compound & symmetry & functional & energy above hull (E$_{hull}$) [meV per atom] & energy of cohesion [eV atom⁻¹] & N(E$_F$) [per eV per atom] & unrenormalized Sommerfeld coefficient γ$_0$ [mJ/(mol K²)] & density ρ [g cm⁻³] \\
\hline
ScCo3Zn9 & C2/m & DFT-r2SCAN & 13 & 2.56 & 0.45 & 13.7 & 7.49 \\
SrNi$_6$Al$_{12}$ & R$\bar{3}$m, rhombohedral & DFT-r2SCAN & 100 & 4.30 & 0.29 & 12.9 & 4.37 \\